First-principles data

At the r²SCAN+U level, trigonal PbCrNbO6 in P-31c, #163 shows a conduction-band effective mass of 1.50 m0. According to r²SCAN+rVV10, the 119Sn nuclear gamma resonance (NGR) spectrum of tetragonal Ba2SrSnN in P4/mmm, #123 has a chemical isomer shift of tin relative to SnO2 or CaSnO3 of 1.97 mm/s, a quadrupole splitting (QS) at the Sn site of -0.59 mm/s, a Sn-site Vzz of 6.97 ×10²¹ V/m² and an asymmetry parameter η of the Sn EFG tensor of 0.33. According to r²SCAN+rVV10, monoclinic HfSeS in P2_1/m, #11 (temperature: 300 K) has a lattice thermal conductivity κL in the a direction of 12 W/mK, a b-axis lattice thermal conductivity of 13 W/mK and a lattice thermal conductivity along the c axis of 2.0 W/mK. At the r2SCAN level, VMoC2 in R-3m shows a G of 219 GPa and a Young modulus of 536 GPa. At the r2SCAN level, hexagonal Ba3Rh2ZrO9 in P6_3/mmc, #194 shows a g(EF) of 0.26 per eV per atom. At the HISS level, TaNi5 in Cmmm (-0.75% biaxial strain in the (001) plane) shows a theoretical electronic band gap of 0.00 eV. According to r²SCAN+U, BaNi2Sn2O7 in I4/mmm has a compression modulus of 166 GPa. According to r2SCAN, tetragonal Hf3CoRu2 in P4/mmm, #123 has an imaginary part of the interband dielectric function at 0.5 eV of 24, an imaginary part of the interband dielectric function at 0.75 eV of 15, an imaginary part of the interband dielectric function at 1 eV of 18, an imaginary part of the interband dielectric function at 1.25 eV of 20, an imaginary part of the interband dielectric function at 1.5 eV of 21 and an imaginary part of the interband dielectric function at 2 eV of 19. According to HSE06+BSE, tetragonal SrSiN2 in I-42d, #122 (lattice fixed to that of SrGeN2) has a refractive index n at 589 nm with electron-hole interaction of 2.406. At the BEEF-vdW level, HfTiGe2 in R-3m shows a density of states N(E) averaged over approximately EF ± 0.2 eV of 0.289 states/eV per atom and a mean Fermi velocity ⟨vF⟩ of 3.908 10⁵ m/s. According to r2SCAN, monoclinic VPd2Pt8 in C2/m, #12 has a nearest-neighbour bond length d(V–Pt) of 2.67 Å, a dNN(Pt–Pt) of 2.69 Å and a nearest-neighbour bond length d(Pd–Pt) of 2.76 Å. According to r²SCAN+rVV10, monoclinic Bi4As3S in Pm, #6 has a plasma energy of 4.54 eV, a Fermi-surface rms average of vF of 7.75 ×10⁵ m/s, a ρλ of 20.0 ×10⁻¹⁶ Ω m², a lowest plasma frequency ωp of 3.33 eV, a largest principal plasma frequency of 5.88 eV and a product of resistivity and electron mean free path along the most favourable axis of 13.4 ×10⁻¹⁶ Ω m². At the HSE06+SOC level, cubic YRh3C in Pm-3m, #221 shows an intrinsic σ/τ at room temperature of 75 ×10¹⁸ per Ω m s, an intrinsic σ/τ at 600 K of 76 ×10¹⁸ per Ω m s and an intrinsic σ/τ at 900 K of 80 ×10¹⁸ per Ω m s. At the r2SCAN level, cubic Ca3Ni6Zn2 in Im-3m, #229 shows a ⟨q_Bader⟩(Ca) of 1.24 e, a ⟨q_Bader⟩(Ni) of -0.50 e and a ⟨q_Bader⟩(Zn) of -0.22 e. According to r2SCAN, MoAs2 in C2/m (+4.5% uniaxial strain along [001]) (remark: without LO-TO splitting) has a highest Γ-point phonon frequency of 298 cm^-1. At the r²SCAN+U level, cubic SrCu3Mn4O12 in Im-3, #204 shows a magnetic moment per atom of 0.45 μB per atom.